crystal & space group & theory & result \\
\hline
monoclinic Ca₃Mg₂Zn₂ & #12 & DFT-r2SCAN & energy above hull (E_hull) 49 meV atom⁻¹; E_coh 1.95 eV atom⁻¹; electronic DOS g(EF) 0.64 per eV per atom; bare Sommerfeld coefficient 10.50 mJ/(mol K²); calculated density 2.63 g/cm^3 \\
monoclinic Cu₂Au₂Ga & #15 & DFT-r2SCAN & energy above hull (E_hull) 21 meV atom⁻¹; E_coh 3.59 eV atom⁻¹; electronic DOS g(EF) 0.26 per eV per atom; bare Sommerfeld coefficient 3.10 mJ/(mol K²); calculated density 13.41 g/cm^3; formation energy per atom including spin-orbit coupling -0.105 eV atom⁻¹ \\
monoclinic Sc₈CoPt₂ & #12 & DFT-r2SCAN & energy above hull (E_hull) 5 meV atom⁻¹; E_coh 5.01 eV atom⁻¹; electronic DOS g(EF) 0.81 per eV per atom; bare Sommerfeld coefficient 21.1 mJ/(mol K²); calculated density 6.02 g/cm^3; formation energy per atom including spin-orbit coupling -0.622 eV atom⁻¹ \\
LaNiGa11 & C2/m & DFT-r2SCAN & energy above hull (E_hull) 145 meV atom⁻¹; E_coh 3.24 eV atom⁻¹; electronic DOS g(EF) 0.35 per eV per atom; bare Sommerfeld coefficient 10.8 mJ/(mol K²); calculated density 6.90 g/cm^3 \\
orthorhombic Ca₆Cu₂Ga & #71 & DFT-r2SCAN & energy above hull (E_hull) 49 meV atom⁻¹; E_coh 2.72 eV atom⁻¹; electronic DOS g(EF) 0.66 per eV per atom; bare Sommerfeld coefficient 14.13 mJ/(mol K²); calculated density 2.80 g/cm^3 \\
Li2PtSb & F-43m & DFT-r2SCAN & energy above hull (E_hull) 0.0 meV atom⁻¹; E_coh 3.58 eV atom⁻¹; electronic DOS g(EF) 0.30 per eV per atom; bare Sommerfeld coefficient 2.80 mJ/(mol K²); calculated density 8.75 g/cm^3; formation energy per atom including spin-orbit coupling -0.716 eV atom⁻¹ \\
cubic LaScAgZn & #216 & DFT-r2SCAN & energy above hull (E_hull) 105 meV atom⁻¹; E_coh 3.31 eV atom⁻¹; electronic DOS g(EF) 0.77 per eV per atom; bare Sommerfeld coefficient 7.24 mJ/(mol K²); calculated density 6.30 g/cm^3 \\
cubic TlCu₆O₈Cl & #225 & DFT-r2SCAN & energy above hull (E_hull) 0.0 meV atom⁻¹; E_coh 3.88 eV atom⁻¹; electronic DOS g(EF) 0.15 per eV per atom; bare Sommerfeld coefficient 5.6 mJ/(mol K²); calculated density 6.45 g/cm^3; formation energy per atom including spin-orbit coupling -0.787 eV atom⁻¹ \\
Mn3FeAsP3 & Pm & DFT-r2SCAN & energy above hull (E_hull) 64 meV atom⁻¹; E_coh 3.86 eV atom⁻¹; electronic DOS g(EF) 0.44 per eV per atom; bare Sommerfeld coefficient 8.32 mJ/(mol K²); calculated density 6.26 g/cm^3 \\
BaMg11Au & C2/m & DFT-r2SCAN & energy above hull (E_hull) 31 meV atom⁻¹; E_coh 2.02 eV atom⁻¹; electronic DOS g(EF) 0.45 per eV per atom; bare Sommerfeld coefficient 13.8 mJ/(mol K²); calculated density 3.18 g/cm^3; formation energy per atom including spin-orbit coupling -0.154 eV atom⁻¹ \\
orthorhombic WMoRuRh & #47 & DFT-r2SCAN & energy above hull (E_hull) 82 meV atom⁻¹; E_coh 6.39 eV atom⁻¹; electronic DOS g(EF) 0.69 per eV per atom; bare Sommerfeld coefficient 6.52 mJ/(mol K²); calculated density 13.76 g/cm^3; formation energy per atom including spin-orbit coupling -0.051 eV atom⁻¹ \\
MgAu4Zn2Sn & R-3m & DFT-r2SCAN & energy above hull (E_hull) 84 meV atom⁻¹; E_coh 2.93 eV atom⁻¹; electronic DOS g(EF) 0.30 per eV per atom; bare Sommerfeld coefficient 5.76 mJ/(mol K²); calculated density 12.18 g/cm^3; formation energy per atom including spin-orbit coupling -0.232 eV atom⁻¹ \\
FeCo7Ni2 & P-1 & DFT-r2SCAN & energy above hull (E_hull) 59 meV atom⁻¹; E_coh 4.71 eV atom⁻¹; electronic DOS g(EF) 0.86 per eV per atom; bare Sommerfeld coefficient 20.3 mJ/(mol K²); calculated density 9.00 g/cm^3 \\
monoclinic La₃SnO₃ & #12 & DFT-r2SCAN & energy above hull (E_hull) 0.0 meV atom⁻¹; E_coh 6.26 eV atom⁻¹; electronic DOS g(EF) 0.15 per eV per atom; bare Sommerfeld coefficient 2.38 mJ/(mol K²); calculated density 6.13 g/cm^3; formation energy per atom including spin-orbit coupling -2.897 eV atom⁻¹ \\
tetragonal Cu₅ZnAl₂ & #123 & DFT-r2SCAN & energy above hull (E_hull) 26 meV atom⁻¹; E_coh 3.70 eV atom⁻¹; electronic DOS g(EF) 0.23 per eV per atom; bare Sommerfeld coefficient 4.32 mJ/(mol K²); calculated density 7.34 g/cm^3 \\
orthorhombic CaPdAs & #62 & DFT-r2SCAN & energy above hull (E_hull) 13 meV atom⁻¹; E_coh 4.06 eV atom⁻¹; electronic DOS g(EF) 0.47 per eV per atom; bare Sommerfeld coefficient 3.30 mJ/(mol K²); calculated density 6.22 g/cm^3 \\